First-principles data

## Mn2FeGaO6 (#1)
r2SCAN+U results
unit-cell volume (10 atoms): 101.4 Å³
volume per atom: 10.14 Å³

## BaRh2SnGe (#129)
r²SCAN results
unit-cell volume (10 atoms): 228.8 Å³

## ScRhZn2 (#139)
r²SCAN results
unit-cell volume: 121.3 Å³
number of formula units Z: 2

## HgTi2C (#166)
AM05 results
unit-cell volume (hexagonal axes): 171.0 Å³
number of atoms in the cell: 12

## B2 HfRu
r²SCAN results
unit-cell volume (2 atoms): 33.72 Å³

## LaRhH6 (#166)
vdW-DF3-opt1 results
unit-cell volume (hexagonal axes): 215.3 Å³
number of formula units Z: 3

## Co24Ni5 (#217)
r²SCAN results
unit-cell volume: 629.9 Å³
number of atoms in the cell: 58

## Li4LaSb3O8 (#107)
GGA-PBEsol results
unit-cell volume: 426.0 Å³
number of atoms in the cell: 32

## Ir3RuSe8 (R-3)
SevenNet-0 (machine-learned potential) results
unit-cell volume (hexagonal axes): 675.8 Å³
number of atoms in the cell: 36
volume per atom: 18.77 Å³

## Na2CdGe2S6 (#9)
BLYP results
remark: it relaxed far from the starting structure
unit-cell volume (Z = 4): 1235 Å³
volume per atom: 28.07 Å³

## TlPN2 (#122)
r2SCAN+rVV10 results
unit-cell volume: 206.2 Å³
number of formula units Z: 4
volume per atom: 12.89 Å³

## Pd2SiGeS8 (P-1)
HSE06+D3(BJ) results
unit-cell volume (12 atoms): 213.5 Å³
volume per atom: 17.79 Å³

## Sr2ZnIn7 (#115)
r²SCAN results
unit-cell volume (Z = 1): 277.4 Å³
volume per atom: 27.74 Å³

## NbNiGe (#62)
GGA-PBE results
unit-cell volume (Z = 4): 173.5 Å³
volume per atom: 14.46 Å³

## ZnO (zinc(II) oxide)
PBE+D3(BJ) results
unit-cell volume (Z = 2): 48.79 Å³
volume per atom: 12.20 Å³

## Mn6IrNiN2 (#123)
GGA-PBE results
unit-cell volume (10 atoms): 104.8 Å³